{"formula": "AuMgB4", "sg": "P6/mmm, hexagonal", "case": "1 + 1 superlattice", "xc": "TM", "calculated band gap E_g [eV]": 0.00}
{"formula": "MnK2P2O7", "sg": "P21/c, monoclinic", "xc": "HSE06", "calculated band gap E_g [eV]": 5.78}
{"formula": "ZrZnK2S4", "sg": "P2/m, monoclinic", "xc": "GW (G0W0 from HSE06)", "calculated band gap E_g [eV]": 2.26}
{"formula": "La0.75Gd1.25O3", "sg": "Ia-3, cubic", "case": "random mixed crystal", "xc": "HSE06", "calculated band gap E_g [eV]": 4.96}
{"formula": "Ni2Mg2Ca5", "sg": "Cmce, orthorhombic", "xc": "r2SCAN", "calculated band gap E_g [eV]": 0.00}
{"formula": "CoSi4O10", "sg": "P4/ncc", "xc": "DD-r2SCANH", "calculated band gap E_g [eV]": 3.96}
{"formula": "ZnCaGe", "sg": "P4/nmm, tetragonal", "case": "on the lattice of CaZnSn", "xc": "HSE06", "calculated band gap E_g [eV]": 0.00}
{"formula": "Al2BeSiO6", "sg": "P21/c, monoclinic", "xc": "HSE06", "calculated band gap E_g [eV]": 6.95}
{"formula": "Co3MnGe2", "sg": "P-3m1, trigonal", "xc": "HSE06", "calculated band gap E_g [eV]": 0.00}
{"formula": "wurtzite ZnSe", "case": "+2% biaxial strain in the (11-20) plane, other dimensions held", "xc": "HSE06", "calculated band gap E_g [eV]": 2.21, "experimental value": "unstrained ZnSe (wurtzite, P63mc): band gap 2.83 eV (300 K)"}
{"formula": "rock salt TaN", "xc": "HSE06", "calculated band gap E_g [eV]": 0.00, "experimental value": "band gap 0 eV (NaCl type, a metal, no gap)"}
{"formula": "BaGeTeO6", "sg": "P312, trigonal", "xc": "DD-r2SCANH with spin-orbit coupling", "calculated band gap E_g [eV]": 6.67}
{"formula": "PtLa4S7", "sg": "C2/m, monoclinic", "xc": "HSE06", "calculated band gap E_g [eV]": 0.30}
{"formula": "TaLaN2", "sg": "Pnma, orthorhombic", "xc": "HSE06", "calculated band gap E_g [eV]": 0.00}
{"formula": "NaScB14", "sg": "Imma", "xc": "HSE06", "calculated band gap E_g [eV]": 1.06}
{"formula": "GaAl3P3Sb", "sg": "Cm", "case": "-3% uniaxial strain along [010], other dimensions held", "xc": "r2SCAN-L", "calculated band gap E_g [eV]": 0.40}
{"formula": "C13H12Br2N4OZn", "sg": "P-1, triclinic", "xc": "HSE06", "calculated band gap E_g [eV]": 2.45}
{"formula": "K2Zn(NH2)4", "sg": "P21/c", "xc": "r2SCAN", "calculated band gap E_g [eV]": 2.75}
{"formula": "C6H4N2Se", "sg": "P21/c", "case": "at 6 GPa", "xc": "rVV10", "calculated band gap E_g [eV]": 2.68}
{"formula": "Cs4Au2BiAs", "sg": "Amm2", "xc": "HSE06", "calculated band gap E_g [eV]": 1.54}
{"formula": "C29H29NO8S2", "sg": "P1, triclinic", "xc": "r2SCAN+rVV10", "calculated band gap E_g [eV]": 4.02}
{"formula": "InLaO3", "sg": "Imma, orthorhombic", "xc": "HSE06", "calculated band gap E_g [eV]": 4.23}
{"formula": "UPbRb2Se4", "sg": "P2/m, monoclinic", "xc": "HSE06", "calculated band gap E_g [eV]": 2.10}
{"formula": "Y2ThRu3", "sg": "P-3m1", "xc": "r2SCAN", "calculated band gap E_g [eV]": 0.00}